* BaCa2Cd4Zn2P6 (C2/m): r2SCAN meta-GGA volume per atom 22.5 Å^3/atom
* HfZr$_2$RhAu$_2$Al$_3$ (Amm2): r2SCAN meta-GGA volume per atom 17.9 Å^3/atom
* Mg$_5$CdTe$_2$SSe$_3$ (Pmm2): PET-OMat-S (machine-learned potential) volume per atom 22.8 Å^3/atom
* Sn2Ge3C (P3m1), +2.4% biaxial strain in the (10-10) plane: r2SCAN meta-GGA volume per atom 23.2 Å^3/atom
* Cr$_3$Tc$_2$C$_4$ (R3m): r2SCAN meta-GGA volume per atom 9.2 Å^3/atom
* Al3S2 (R-3m): MACE-MPA-0 (machine-learned potential) volume per atom 16.9 Å^3/atom
* C$_{30}$H$_{24}$N$_4$ (P-1): r2SCAN+rVV10 volume per atom 9.4 Å^3/atom
* AgSnBi2Te4 (P2/m), at 2 GPa: DFT (PBEsol) volume per atom 28.9 Å^3/atom